According to r2SCAN, Ti2IrZn (space group Cmcm) has an average Ti Bader charge of 1.36 e, an average Ir Bader charge of -2.09 e and an average Zn Bader charge of -0.63 e.

At the r²SCAN+rVV10 level, I6Rb4Yb (space group #167) shows a volume of 44.6 Å³ per atom.